Sr$_{2}$Pd$_{3}$As$_{3}$ (space group Cmcm, #63) by DFT (r2SCAN) -> unit-cell volume (32 atoms) 691.2 Å³
Cu$_{3}$AgIn (space group C2/m, #12) by DFT (r2SCAN) -> unit cell volume 296.2 Å³, number of atoms in the cell 20